DFT results

Calculations on V2CuAl (I4/mmm, no. 139) with MS-B86bl yield a volume of the unit cell (8 atoms) of 105.2 Å³. With r2SCAN+rVV10, we obtain for NaCu2InI6 (C2/m, no. 12) a unit cell volume (20 atoms) of 651.2 Å³ and a volume per atom of 32.56 Å³. With r2SCAN+rVV10, we obtain for NiGaF7 (P21/c, no. 14) a cell volume V of 391.7 Å³, a number of formula units Z of 4 and a volume per atom of 10.88 Å³. Calculations on ZrHfZn4 (F-43m, no. 216) with r2SCAN+rVV10 yield a conventional cell volume of 386.3 Å³ and a number of formula units Z of 4. Calculations on Ti5Co2Pd13 (C2/m, no. 12) with DFT (r2SCAN) yield a volume of the unit cell (40 atoms) of 577.2 Å³. Calculations on Zn3PbTe4 (P-43m) with WC yield a volume of the conventional unit cell of 256.4 Å³ and a number of atoms in the cell of 8. With DFT (r2SCAN), we obtain for Li4BaSb2 (R-3m, no. 166) a unit-cell volume (hexagonal axes, 21 atoms) of 522.3 Å³. Calculations on K2Ca6Si4O15 (P2/c, no. 13) with DFT (r2SCAN) yield a cell volume V of 702.0 Å³, a number of atoms in the cell of 54 and a volume per atom of 13.00 Å³. Calculations on CoNiGeSi (Pmc21, no. 26) with DFT (PBE) yield a volume of the conventional unit cell (Z = 2) of 102.7 Å³ and a volume per atom of 12.84 Å³. With vdW-DF-C09, we obtain for YNiCuZn (R3m) a volume of the unit cell (hexagonal axes, 12 atoms) of 195.8 Å³. With PET-MAD-S 1.6+D3(BJ) (machine-learned potential), we obtain for indium sulphide (Imm2, no. 44) a unit cell volume (Z = 2) of 258.2 Å³ and a volume per atom of 25.82 Å³. With PET-OMat-S (machine-learned potential), we obtain for MnFe3Co2Pt4 (Pmm2, no. 25) a unit cell volume (10 atoms) of 127.7 Å³. Calculations on TiNi2Au (Pmmn, no. 59) with DFT (r2SCAN) yield a conventional cell volume (Z = 2) of 105.7 Å³. With r2SCAN+rVV10, we obtain for Y8SbAs3Te4 (R-3m) a cell volume (hexagonal axes) of 1313 Å³, a number of atoms in the cell of 48 and a volume per atom of 27.35 Å³. Calculations on FrAuCu2S2 (C2/m, no. 12) with DFT (PBEsol) yield a unit-cell volume of 335.2 Å³, a number of formula units Z of 2 and a volume per atom of 27.93 Å³. Calculations on In3P2As (P3m1, no. 156) with DFT (PBEsol) yield a unit cell volume of 157.9 Å³, a number of atoms in the cell of 6 and a volume per atom of 26.31 Å³. Calculations on Mg3YTe4 (Cmmm, no. 65) with DFT (r2SCAN) yield a unit cell volume of 441.4 Å³ and a number of atoms in the cell of 16. With rev-vdW-DF2, we obtain for Bi2Te5 (C2/m) a unit cell volume (14 atoms) of 506.7 Å³. With vdW-DF-cx, we obtain for SrSb2 (P21/m, no. 11) a unit cell volume of 182.6 Å³ and a number of atoms in the cell of 6. With DFT (PBE), we obtain for YReRh2Si2 (Cmmm) a volume of the unit cell (12 atoms) of 197.3 Å³. Calculations on ZrNbAlC (P-3m1, no. 164) with SevenNet-0 (machine-learned potential) yield a volume of the conventional unit cell of 129.2 Å³ and a number of atoms in the cell of 8. Calculations on BaCdSbF (P4/nmm) with DFT (PBE) yield a unit-cell volume (Z = 2) of 212.9 Å³. Calculations on Li2TlAsS4 (I-42m, no. 121) with MS-PBEl yield a unit-cell volume (Z = 2) of 377.3 Å³. With DFT (r2SCAN), we obtain for Bi3SbO8 (P-1, no. 2) a cell volume V of 164.3 Å³ and a number of atoms in the cell of 12.